First-principles data

[HSE06 hybrid DFT] hafnium vanadium chloride (HfVCl₆) (P3̄1c): size of the largest magnetic moment inside any vanadium atomic sphere = 2.47 μ_B